Calculated properties

r²SCAN shifted to the HSE06 gap run on cubic Ca2Sn [Fm-3m] finished: coefficient of direct absorption for 589 nm light = 32 per μm, limiting efficiency of a 0.5-micrometre-thick solar cell based on the direct absorption spectrum = 27.0 %
r2SCAN run on WPt6Cu5 [Cmmm] finished: tungsten electric field gradient (Vzz) = -8.62 ×10²¹ V/m²
r2SCAN run on Cu8Au [I4/mmm] finished: mean atomic volume = 12.2 Å^3/atom
r²SCAN with hybrid band edges run on Hf2P2O9/GaSb stack (remark: a learned potential made the glass; this method failed its lab check) finished: conduction-edge offset (barrier for electrons) = 3.108 eV, valence-edge offset (barrier for holes) = 4.695 eV